crystal; method; remark; result
cubic indium antimonide (110) with a bcc tantalum(110) overlayer; r2SCAN+rVV10 with HSE06 band edges; this method failed a lab check: a barrier's change between two metals on one substrate; "Schottky barrier height for electrons -0.493 eV; Schottky barrier height for holes 0.581 eV"
a-Si0.7Al0.3O1.85 on a gallium nitride substrate; r2SCAN with hybrid band edges; "a learned potential made the glass; this method failed a lab check: barrier for electrons"; conduction band discontinuity (Si0.7Al0.3O1.85 relative to GaN) 3.995 eV
I4/mmm HfH2(101) on Pmc21 AlGaN2(100) [wurtzite (11-20)]; r2SCAN+rVV10 with HSE06 band edges; this method failed a lab check: a barrier's change between two metals on one substrate; "Schottky barrier height for electrons 1.88 eV; Schottky barrier height for holes 2.51 eV"
orthorhombic AlO2H(100) with a fcc aluminum(111) overlayer, lattice match 2; r2SCAN+rVV10 with HSE06 band edges; this method failed a lab check: a barrier's change between two metals on one substrate; "Schottky barrier height for electrons 3.32 eV; Schottky barrier height for holes 4.53 eV"
Pm-3m LaCd(110) on Cmce P(010); r2SCAN+rVV10 with HSE06 band edges; this method failed a lab check: a barrier's change between two metals on one substrate; "Schottky barrier height for electrons 0.26 eV; Schottky barrier height for holes 0.13 eV"
monolayer titanium trisulfide on a cobalt disilicide (111) electrode; r2SCAN+rVV10 with HSE06 band edges; this method failed a lab check: a barrier's change between two contacts, against spectra; "Schottky barrier height for electrons 0.281 eV; Schottky barrier height for holes 0.835 eV"
orthorhombic AlGaN2(010) [wurtzite (10-10)] with a hexagonal Ru2B3(10-12) overlayer; r2SCAN+rVV10 with HSE06 band edges; this method failed a lab check: a barrier's change between two metals on one substrate; "Schottky barrier height for electrons 1.90 eV; Schottky barrier height for holes 2.49 eV"
strontium in contact with AlGaN2(000-1); r2SCAN with HSE06 band edges; this method failed its lab check; "Schottky barrier height for electrons 2.62 eV; Schottky barrier height for holes 1.57 eV"
cubic zinc selenide (110) with an orthorhombic Hf3AlN(001) overlayer; r2SCAN+rVV10 with HSE06 band edges; this method failed a lab check: a barrier's change between two metals on one substrate; "Schottky barrier height for electrons 0.532 eV; Schottky barrier height for holes 1.81 eV"
Fm-3m Al(111) on I41/a ZrGeO4(001); r2SCAN+rVV10 with HSE06 band edges; this method failed a lab check: a barrier's change between two metals on one substrate; "Schottky barrier height for electrons 0.878 eV; Schottky barrier height for holes 4.94 eV"
stannite Cu2CdGeTe4(001) with a cubic SrTl(100) overlayer; r2SCAN+rVV10 with HSE06 band edges; this method failed a lab check: a barrier's change between two metals on one substrate; "Schottky barrier height for electrons 0.14 eV; Schottky barrier height for holes 0.38 eV"
hexagonal magnesium telluride (10-10) with a cubic vanadium nitride (100) overlayer; r2SCAN+rVV10 with HSE06 band edges; this method failed a lab check: a barrier's change between two metals on one substrate; "Schottky barrier height for electrons 1.72 eV; Schottky barrier height for holes 1.39 eV"
titanium digermanide in contact with cadmium telluride (001); r2SCAN with HSE06 band edges; "this method failed a lab check: a barrier's change between two contacts on one III–V crystal; this method failed a lab check: a barrier's change between two nitrides or other such compounds on Si or Ge"; "Schottky barrier height for electrons 0.323 eV; Schottky barrier height for holes 0.920 eV"
Im-3m Nb(110) on R3c LiTaO3(11-20); r2SCAN+rVV10 with HSE06 band edges; this method failed a lab check: a barrier's change between two metals on one substrate; "Schottky barrier height for electrons 0.90 eV; Schottky barrier height for holes 4.35 eV"
monolayer zirconium triselenide on a silver(100) electrode; r2SCAN+rVV10 with HSE06 band edges; "the sheet didn't stay whole; this method failed a lab check: a barrier's change between two contacts, against spectra"; "Schottky barrier height for electrons 0.347 eV; Schottky barrier height for holes 0.877 eV"
PtZn on α-Ga2O3(0001); r2SCAN with HSE06 band edges; this method failed its lab check; "Schottky barrier height for electrons 1.24 eV; Schottky barrier height for holes 3.39 eV"